Simulation summary

Compound; Symmetry; Case; Theory; Surface electron affinity [eV]
Ag₂GaBS₄; I4̄; (101) facet, outermost layer Ag, subsurface S, from the bulk band edges; hybrid DFT (HSE06); 3.1